First-principles data

compound & symmetry & theory & remark & total magnetic moment [μB per formula unit] \\
\hline
Y$_{2}$Zr$_{3}$Rh$_{2}$ & C2/c, monoclinic & r2SCAN & - & 0.00 \\
BiBO$_{3}$ & Cc, monoclinic & r²SCAN+rVV10 & - & 0.00 \\
Sr$_{2}$CrWO$_{6}$ & C2/m, monoclinic & HSE06 & the magnetic order is undecided & 2.0 \\
LiGe$_{2}$Cl$_{3}$ & P-3m1, trigonal & r²SCAN+D4 & - & 0.00 \\
Cr$_{2}$SnO$_{5}$ & Pnna, orthorhombic & r²SCAN+U+rVV10 & - & 0.00 \\
Al$_{2}$BiSb$_{2}$ & P3m1, trigonal & r2SCAN & - & 0.00 \\
GdCu$_{2}$O$_{4}$ & C2/c, monoclinic & r2SCAN & - & 0.00 \\
BaCuO$_{2}$ & Cmcm, orthorhombic & r²SCAN+U & - & 0.00 \\
2H-BaMnO$_{3}$ & P6$_{3}$/mmc, hexagonal & rSCAN & not the ground state & 3.0 \\
RbMgP & P4/nmm, tetragonal & r2SCAN & - & 0.00 \\
Ba$_{2}$BeF$_{6}$ & Fm-3m, cubic & HSE06 & - & 0.00 \\
HfZrIr & Fmmm & r2SCAN & - & 0.00 \\
CsCl-type RbCl & - & r²SCAN+rVV10 & - & 0.00 \\
SrCr$_{2}$As$_{2}$O$_{8}$ & P1, triclinic & r2SCAN & another spin order may be lower & 8.00 \\
CsZnAsO$_{4}$ & Pna2$_{1}$, orthorhombic & r²SCAN+rVV10 & - & 0.00 \\
MgPd$_{2}$Sn & Cmcm, orthorhombic & r2SCAN & - & 0.00 \\
NbFe$_{2}$Si & Fm-3m, cubic & PBEsol & other calculations of this phase find no net moment & 0.94 \\
LuTiN$_{2}$ & R-3m, rhombohedral & r2SCAN & - & 0.00 \\
CaMo6Te8 & R-3 & r²SCAN+rVV10 & - & 0.00 \\
Zn$_{5}$O$_{4}$S & Pnma, orthorhombic & r2SCAN & - & 0.00 \\
Nb$_{2}$Mn$_{3}$Ru & P6$_{3}$/mmc, hexagonal & r2SCAN & - & 0.00 \\
Cu2SiS3 & Cmc21 & r²SCAN+rVV10 & - & 0.00 \\
K$_{2}$PuCl$_{6}$ & C2/m, monoclinic & HSE06 & - & 4.00 \\
Co$_{2}$Pt$_{3}$PdNi$_{2}$ & Pmm2, orthorhombic & PBE & another spin order may be lower & 6.86 \\